monoclinic MnAuO3 (P21/m) by r2SCAN+U → Mn-projected ⟨ω_ph⟩ 275 cm^-1, Au-projected ⟨ω_ph⟩ 160 cm^-1, O-projected ⟨ω_ph⟩ 475 cm^-1
trigonal MgFeIrO6 (P-31c) by r2SCAN+U → Mg-projected ⟨ω_ph⟩ 342 cm^-1, Fe-projected ⟨ω_ph⟩ 195 cm^-1, Ir-projected ⟨ω_ph⟩ 202 cm^-1, O-projected ⟨ω_ph⟩ 447 cm^-1
Li2MgGeO4 (Pmn21) by r2SCAN → Li-projected ⟨ω_ph⟩ 439 cm^-1, Mg-projected ⟨ω_ph⟩ 350 cm^-1, Ge-projected ⟨ω_ph⟩ 298 cm^-1, O-projected ⟨ω_ph⟩ 469 cm^-1
AuCu3-type ScPd3 by r2SCAN → Sc-projected ⟨ω_ph⟩ 184 cm^-1, Pd-projected ⟨ω_ph⟩ 132 cm^-1